Computed values

LaAsTe (space group Pnma) by r2SCAN+rVV10 (remark: without LO-TO splitting) -> highest phonon wavenumber at q = 0 (without LO–TO splitting) 218 cm^-1
Nb2CuS5O (space group P1, No. 1), +3% strain applied along the [010] axis by PBEsol (remark: without LO-TO splitting) -> highest phonon wavenumber at q = 0 (without LO–TO splitting) 658 cm^-1
Bi2Na2KRb3 (space group P3m1, No. 156) by r2SCAN+rVV10 (remark: without LO-TO splitting) -> highest phonon wavenumber at q = 0 (without LO–TO splitting) 141 cm^-1
potassium lanthanum sulfide (KLaS2) (space group R-3m, No. 166), +3% strain applied along the [1-100] axis by SOGGA (remark: without LO-TO splitting) -> highest phonon wavenumber at q = 0 (without LO–TO splitting) 234 cm^-1
Cu3Ti (space group Pmmn, No. 59) by r2SCAN (remark: without LO-TO splitting) -> highest phonon wavenumber at q = 0 (without LO–TO splitting) 276 cm^-1
Cu2As (space group Fm-3m, No. 225) by PET-OMAD-S (machine-learned potential) (remark: without LO-TO splitting) -> highest phonon wavenumber at q = 0 (without LO–TO splitting) 213 cm^-1
Ga2In2PSb3 (space group Cm, No. 8), at 4.5 gigapascals by SevenNet-l3i5 (machine-learned potential) (remark: without LO-TO splitting) -> highest phonon wavenumber at q = 0 (without LO–TO splitting) 358 cm^-1
Na2RbSbO4 (space group I-42m, No. 121), under biaxial strain of +3% in the (001) plane by r2SCAN (remark: without LO-TO splitting) -> highest phonon wavenumber at q = 0 (without LO–TO splitting) 705 cm^-1